Calculated properties

MACE-MPA-0 (machine-learned potential) run on tetragonal BaSe2S (No. 113) finished: bulk modulus B = 29 GPa
DFT-r2SCAN run on monoclinic Cd2K2PoO6 (No. 12) finished: cell volume per atom = 16.4 Å3/atom
r²SCAN+SOC run on tetragonal Al5Co4Pt (No. 83) finished: average DOS within approximately ±0.2 eV of the Fermi level = 0.341 states/eV per atom, largest local spin magnetic moment μ_spin = 0.634 μB, maximum absolute local orbital moment = 0.017 μB
DFT-r2SCAN run on cubic Be4PuH12 (No. 204) finished: average electron effective mass = 2.10 m₀
DFT-r2SCAN run on orthorhombic Zn4O3S (No. 31) finished: cell volume per atom = 13.5 Å3/atom
DFT-HSE06 run on tetragonal CuRu2Ta (No. 119) finished: bulk modulus B = 262 GPa
r²SCAN with HSE06 band edges run on zinc-blende Ge0.5Si0.5, sodium atom occupying a silicon lattice site finished: Franck–Condon shift for hole capture at charge -1 = 0.22 eV, mean phonon energy of the q → q + 1 hole-capture transition with q = -1 = 19 meV, Huang–Rhys factor (lower bound) for hole capture in the -1 charge state = 11.9
DFT-r2SCAN run on monoclinic AlAg2Sr2 (No. 12) finished: cell volume per atom = 28.0 Å3/atom